crystal	symmetry	theory	calculated band gap [eV]
ScAgZrS4	Imma	TASK	1.22
Hf<sub>3</sub>Si<sub>5</sub>Ge	C2, #5	HSE	0.00